Simulation summary

BaPt2Sn2 [I4/mmm, no. 139] by DFT (r2SCAN) => lowest optical phonon frequency at Γ (imaginary shown as negative) -50.28 cm-1
CaMgZn2In [I-4m2] by DFT (r2SCAN) => lowest optical phonon frequency at Γ (imaginary shown as negative) 91.76 cm-1